Crystal  Symmetry  Case  Method  Remark  Result  measured
La<sub>4</sub>SbAs<sub>2</sub>Se  P2/m  -  r2SCAN+rVV10  -  La-5d N(E<sub>F</sub>) per eV per La atom 0.42; La-4f N(E<sub>F</sub>) per eV per La atom 0.062; Sb-5s N(E<sub>F</sub>) per eV per Sb atom 0.001; Sb-5p N(E<sub>F</sub>) per eV per Sb atom 0.088; As-4s N(E<sub>F</sub>) per eV per As atom 0.001; As-4p N(E<sub>F</sub>) per eV per As atom 0.058  -
CaBaRb<sub>2</sub>Cl<sub>6</sub>  P2<sub>1</sub>/c  -  r2SCAN+rVV10  -  distance to the convex hull 47 meV per atom; cohesive energy 4.04 eV atom⁻¹; ρ 2.85 g cm⁻³  -
face-centered cubic Pd(111)/M-fergusonite PrNbO<sub>4</sub>(010)  -  -  r2SCAN+rVV10  -  d<sub>min</sub> (film–substrate) 2.13 Å; interface dipole potential step ΔV 1.03 eV  -
BaPd2SnS4  I-42m  -  HSE06  -  theoretical energy band gap 0.0 eV  -
ZnSiAsP  I2<sub>1</sub>2<sub>1</sub>2<sub>1</sub>  Co at the Zn position, defect formation energy minimized over growth conditions  r2SCAN with HSE06 band edges  further charges may be stable  formation energy for E<sub>F</sub> in the middle of the band gap 0.97 eV  -
AgRbS<sub>3</sub>  C2/c  -  r2SCAN+rVV10  -  energy offset between the first and second valence bands 0.48 eV  -
SrIrAs2  Cmcm  -  r²SCAN  -  unscreened free-electron (Drude) plasma energy 4.13 eV; minimum principal-axis bare plasma energy ħω_p,min 2.56 eV; lowest plasmon frequency 16.52 eV; solar absorptance at zero transmittance 46 %; light transmittance τ<sub>v</sub> of a 10 nm layer 38 %; spectral width of the hyperbolic regime 0.00 eV  -
3R-NbS<sub>2</sub>  R3m  -  r2SCAN+rVV10  -  shear modulus of elasticity 31.0 GPa; modulus of elasticity 77.5 GPa; Poisson ratio 0.25; ρ 4.40 g cm⁻³; universal elastic anisotropy index 5.5  density = 4.54 g/cm³
GaTlCdSe<sub>2</sub>Te<sub>2</sub>  C2  -  LDA  -  effective mass of electrons 0.07 m_0  -
ZrPO<sub>4</sub>F  C2/c  -  r²SCAN  -  elastic stiffness constant C<sub>11</sub> 250 GPa; elastic stiffness constant C<sub>12</sub> 43.9 GPa; elastic stiffness constant C<sub>13</sub> 92.3 GPa; elastic stiffness constant C<sub>22</sub> 43.4 GPa; elastic stiffness constant C<sub>23</sub> 8.6 GPa; elastic stiffness constant C<sub>33</sub> 143 GPa  -
NaCuS2  Pnnm  -  r²SCAN  -  shortest Cu–S bond length 2.21 Å; shortest Na–S bond length 2.85 Å  -
CaB<sub>2</sub>O<sub>6</sub>H<sub>4</sub>  C2/c  electron carriers  HSE06 with spin–orbit coupling  -  maximum PF/τ at 300 K 3.1 ×10¹⁰ W/(m K² s); maximum PF/τ at 600 K 8.5 ×10¹⁰ W/(m K² s); maximum PF/τ at 900 K 15 ×10¹⁰ W/(m K² s)  -
ScAl3N4  R3m  -  HSEsol  -  theoretical energy band gap 4.1 eV  -
RbMn<sub>4</sub>P<sub>3</sub>O<sub>12</sub>  Pnnm  -  HSE06  -  theoretical energy band gap 4.7 eV  -
YAs<sub>3</sub>S<sub>6</sub>  P2<sub>1</sub>/m  -  r2SCAN+rVV10  -  theoretical energy band gap 0.8 eV  -
Pd<sub>2</sub>NbTi  P4/mmm  -  r²SCAN  -  N(E<sub>F</sub>) 0.87 per eV per atom  -